LiSbP2Se6 (space group P21, #4)
functional: r2SCAN
unit cell volume: 527.0 Å³
number of atoms in the cell: 20

IrNiCu4Ag (space group Cm, #8)
functional: r2SCAN
unit cell volume: 176.5 Å³
number of formula units Z: 2
volume per atom: 12.61 Å³

fcc gold
functional: PBE
volume of the unit cell (4 atoms): 71.70 Å³

CuAu-I-type MnNi
functional: PBE
volume of the unit cell (2 atoms): 24.27 Å³
volume per atom: 12.14 Å³

In7AlN8 (space group P3m1, #156)
functional: PET-OMat-S (machine-learned potential)
conventional cell volume: 246.3 Å³
number of formula units Z: 1

LaPt2ZnSi2 (space group P-3m1, #164)
functional: MACE-MPA-0 (machine-learned potential)
unit cell volume: 109.8 Å³
number of formula units Z: 1
volume per atom: 18.30 Å³

WMoSi (space group R3m)
functional: PW91
unit cell volume (hexagonal axes): 137.2 Å³
number of formula units Z: 3

Hf3NbO8 (space group P-4m2)
functional: PET-OMat-S (machine-learned potential)
conventional cell volume (Z = 1): 134.1 Å³
volume per atom: 11.18 Å³